First-principles data

formula & space group & method & remark & result \\
\hline
WRuIr$_2$Pt & C2/m, monoclinic & r2SCAN & - & total magnetic moment per formula unit 0.00 μB \\
TbCuO$_2$ & R$\bar{3}$m, rhombohedral & r2SCAN & 4f moments left out & magnetic moment 0.00 μB/formula unit \\
CdZnTi2O6 & R3 & r2SCAN & - & total spin moment 0.00 μB per formula unit \\
MnBi$_2$ & Pnnm, orthorhombic & r2SCAN & not the ground state & net magnetic moment 3.39 μB/formula unit \\
NbBe$_2$B$_2$ & I4/mmm, tetragonal & r2SCAN & - & net moment 0.00 μB/formula unit \\
MnCoGe$_2$ & Pmn2$_1$, orthorhombic & PBE & - & net moment 2.75 μB/formula unit \\
ThRu2P2 & Pnma & r2SCAN & - & total magnetic moment per formula unit 0.00 μB \\
Li$_2$MnN$_2$ & P$\bar{3}$m1, trigonal & AM05 & other calculations of this phase find no net moment & magnetic moment per formula unit 3.00 μB \\
Li$_5$La$_2$Ni$_2$N$_4$ & I4/mmm, tetragonal & r2SCAN & the magnetic order is undecided & magnetic moment per formula unit 1.00 μB \\
Hf$_2$NbO$_6$Br & Cmcm, orthorhombic & r2SCAN+rVV10 & - & total magnetic moment 0.00 μB per formula unit \\
CsB(OH)$_4$·2H$_2$O & P$\bar{4}$2$_1$c, tetragonal & r2SCAN & - & magnetic moment per formula unit 0.00 μB \\
K$_2$Mg(TeO$_3$)$_2$ & R$\bar{3}$m, rhombohedral & r2SCANh & - & net magnetic moment 0.00 μB/formula unit \\
Mn$_6$BSiGe & P$\bar{6}$, hexagonal & r2SCAN & another spin order may be lower & net moment 18.31 μB/formula unit \\
ScFe$_2$In & Fm$\bar{3}$m, cubic & WC & another spin order may be lower & total spin moment per formula unit 3.16 μB \\
EuAsO2Br & P21/m & r2SCAN & - & total spin moment 7.0 μB per formula unit \\
SrZn$_2$Ge$_2$ & P$\bar{3}$m1, trigonal & r2SCAN & - & magnetic moment 0.00 μB/formula unit \\